Computed values

PdTe (P63mc) by rSCAN (remark: doubtful) -> average band velocity magnitude at E_F 5.565 10⁵ m/s
LuCoC2 (#38) by SCAN+rVV10 (remark: doubtful) -> average band velocity magnitude at E_F 2.549 10⁵ m/s
PdNiAuIn (#47), (001) plane strained biaxially by -3% by WC (remark: doubtful) -> average band velocity magnitude at E_F 4.280 10⁵ m/s
Zr2TiAu (#123), (100) plane strained biaxially by +0.8% by MS2 (remark: doubtful) -> average band velocity magnitude at E_F 2.448 10⁵ m/s
TiZn (#129), lattice parameters set to TiAg values by DFT (PBEsol) (remark: doubtful) -> average band velocity magnitude at E_F 2.792 10⁵ m/s